A (101) slab of ordered InAs0.5P0.5 (I-42d) was studied in r2SCAN+rVV10, where its γ_surf equals 0.97 J/m2.